First-principles data

AlTa3C2 (P6_3/mmc) by HSE => unit cell volume (12 atoms) 157.5 Å³
In8Te2Se3S3 (P3m1) by LDA => unit cell volume 453.5 Å³, number of formula units Z 1
Ga2Al2BP5 (R3m) by HSE => volume of the conventional unit cell (hexagonal axes) 561.0 Å³, number of atoms in the cell 30, volume per atom 18.70 Å³
La6Sb3Se2S (C2/m) by MACE-MPA-0 (machine-learned potential) => conventional cell volume (Z = 2) 753.5 Å³